Simulation summary

According to MS2, Cu4O3 in I41/amd (remark: in its own antiferromagnetic order) has a total spin moment of 0.00 μB per formula unit.
According to TASK, CuF3 in C2/m (remark: other calculations of this phase find no net moment) has a total spin moment of 2.0 μB/formula unit.
At the r2SCAN meta-GGA level, Ho3AuO6 in P-1 (remark: 4f moments left out) shows a magnetic moment of 0.00 μB per formula unit.
At the r2SCAN meta-GGA level, CaYAu2Si2 in P-6m2 shows a magnetic moment per formula unit of 0.00 μB.
At the r2SCAN meta-GGA level, TbPd2P2 in P4/nmm (remark: 4f moments left out) shows a total spin moment of 0.00 μB/formula unit.
According to r2SCAN+rVV10, La11Cu4In9 in Cmmm has a magnetic moment per formula unit of 0.00 μB.
According to r2SCAN meta-GGA, Ca2CuCoN2 in Pmmm has a total spin moment of 0.00 μB/formula unit.
At the LAK level, Ir2CoAl3 in P4/mmm shows a total spin moment of 0.48 μB/formula unit.
According to r2SCAN0, LuMoO4 in P-1 has a total magnetic moment of 0.00 μB per formula unit.
According to r2SCAN meta-GGA, RbIO3 in Cmc21 has a net moment per formula unit of 0.00 μB.
According to HISS, Fe2PdB2 in P4/mbm (remark: another spin order may be lower) has a net moment of 5.83 μB/formula unit.
At the r2SCAN meta-GGA level, Mn6GeSi in P-6m2 shows a net moment per formula unit of 4.99 μB.